{"compound": "GaTa₄GeC₂", "space_group": "Amm2, No. 38", "method": "PBEsol", "volume of the conventional unit cell [Å³]": 223.8, "number of formula units Z": 2}
{"compound": "Gd4Cr4SiO20", "space_group": "I41/a", "method": "r2SCAN", "cell volume (Z = 4) [Å³]": 1440}
{"compound": "bcc Fe", "space_group": "Im-3m", "method": "MACE-MPA-0 (machine-learned potential)", "unit-cell volume (2 atoms) [Å³]": 23.80}
{"compound": "UCuLiS₃", "space_group": "Cmcm, No. 63", "method": "r2SCAN", "conventional cell volume (Z = 4) [Å³]": 488.6}
{"compound": "Be₂Rh₃La", "space_group": "P6/mmm, No. 191", "method": "r2SCAN", "unit cell volume (Z = 1) [Å³]": 88.38}
{"compound": "Li₂Ag₂OI₂", "space_group": "I4/mmm, No. 139", "method": "SevenNet-0 (machine-learned potential)", "conventional cell volume [Å³]": 313.8, "number of atoms in the cell": 14, "volume per atom [Å³]": 22.41}
{"compound": "ordered K₀.₅Na₀.₅NbO₃", "space_group": "P4/mmm, No. 123", "method": "r2SCAN", "conventional cell volume [Å³]": 125.3, "number of atoms in the cell": 10}
{"compound": "Mg3Zn5O8", "space_group": "P3m1", "method": "PBEsol", "unit cell volume [Å³]": 189.1, "number of formula units Z": 1, "volume per atom [Å³]": 11.82}
{"compound": "Ti2GaB", "space_group": "P63/mmc", "method": "PBEsol", "cell volume (Z = 2) [Å³]": 115.0, "volume per atom [Å³]": 14.38}
{"compound": "zircon VScO₄", "method": "SCAN+rVV10", "cell volume V (24 atoms) [Å³]": 280.2}
{"compound": "Hf3Ti3Mo2N8", "space_group": "P2/m", "method": "PET-OMat-S (machine-learned potential)", "unit cell volume [Å³]": 169.1, "number of formula units Z": 1, "volume per atom [Å³]": 10.57}
{"compound": "FeNi₃", "space_group": "I4/mmm, No. 139", "method": "PET-OMat-S (machine-learned potential)", "cell volume V [Å³]": 87.85, "number of atoms in the cell": 8, "volume per atom [Å³]": 10.98}